At the r2SCAN level, LaCu2Al (R-3m) shows a bare plasma frequency ω$_{pl}$ of 4.60 eV, an rms electron group velocity at E$_{F}$ of 4.89 ×10⁵ m/s, a ρ$_{0}$ × λ of 13.3 ×10⁻¹⁶ Ω m², a minimum unscreened plasma frequency of 3.54 eV, a plasma frequency along the direction where it is highest of 5.05 eV and a ρλ product along the best axis of 12.0 ×10⁻¹⁶ Ω m². At the r2SCAN level, AgAl$_{2}$Sc$_{4}$Zn (No. 166) shows a bare plasma frequency ω$_{pl}$ of 3.16 eV, an rms electron group velocity at E$_{F}$ of 3.36 ×10⁵ m/s, a ρ$_{0}$ × λ of 17.9 ×10⁻¹⁶ Ω m², a minimum unscreened plasma frequency of 3.15 eV, a plasma frequency along the direction where it is highest of 3.17 eV and a ρλ product along the best axis of 17.8 ×10⁻¹⁶ Ω m².